Simulation summary

Crystal, Symmetry, System, Method, Result
β-arsenic telluride, -, +1.6% isotropic strain within the (0001) plane, rVV10, lowest optical phonon frequency at Γ (imaginary shown as negative) -59.22 cm⁻¹
B2 Co1 La1 Ru1, I-4m2, -, HSE12s, lowest optical phonon frequency at Γ (imaginary shown as negative) 100.7 cm⁻¹
Cr3 Sb8 W1, P422, "(110)-plane biaxial strain: -3.6%, cell clamped out of plane", r²SCAN, lowest optical phonon frequency at Γ (imaginary shown as negative) 50.84 cm⁻¹
F6 Mg1 Pb1, R-3, -, SevenNet-0 (machine-learned potential), lowest optical phonon frequency at Γ (imaginary shown as negative) 79.47 cm⁻¹
Hg3 Mg1 S4, C2/m, -, HSE06, lowest optical phonon frequency at Γ (imaginary shown as negative) -98.63 cm⁻¹
Ga1 Gd1 Ir3 Y1, R3m, at a pressure of 8 GPa, PET-OMat-S (machine-learned potential), lowest optical phonon frequency at Γ (imaginary shown as negative) 56.46 cm⁻¹
Mg1 Te2 Zn1, I-42d, +0.5% isotropic strain within the (110) plane, PET-OMAD-S (machine-learned potential), lowest optical phonon frequency at Γ (imaginary shown as negative) 50.95 cm⁻¹
C1 Ca2, Fm-3m, -, r²SCAN, lowest optical phonon frequency at Γ (imaginary shown as negative) 227.4 cm⁻¹
Bi1 La1 O2 S1, I4mm, -, PBEsol, lowest optical phonon frequency at Γ (imaginary shown as negative) 76.15 cm⁻¹
Cu4 Sn1 Te4, I-42m, -, PBEsol, lowest optical phonon frequency at Γ (imaginary shown as negative) 48.50 cm⁻¹
C1 Ga1 Li1, F-43m, -, PBEsol, lowest optical phonon frequency at Γ (imaginary shown as negative) 437.7 cm⁻¹; one-third of the trace of the high-frequency dielectric tensor 8.722; long-wavelength refractive index n∞ averaged over polarisation directions 2.953; birefringence (ne − no) 0.000
BaCa2PAs, P4mm, -, PBEsol, lowest optical phonon frequency at Γ (imaginary shown as negative) 36.12 cm⁻¹; one-third of the trace of the high-frequency dielectric tensor 6.602; long-wavelength refractive index n∞ averaged over polarisation directions 2.570
Ag2 Al2 La1, I4/mmm, -, r²SCAN, lowest optical phonon frequency at Γ (imaginary shown as negative) 62.61 cm⁻¹
CaCu4In, F-43m, -1.5% uniaxial strain along [001], HSE03, lowest optical phonon frequency at Γ (imaginary shown as negative) 98.40 cm⁻¹
Mo1 Ru1 Ti1 V1, F-43m, -, SG4, lowest optical phonon frequency at Γ (imaginary shown as negative) 209.8 cm⁻¹
NaSeO4, P-1, -, r²SCAN, lowest optical phonon frequency at Γ (imaginary shown as negative) 83.93 cm⁻¹; one-third of the trace of the high-frequency dielectric tensor 2.559; long-wavelength refractive index n∞ averaged over polarisation directions 1.600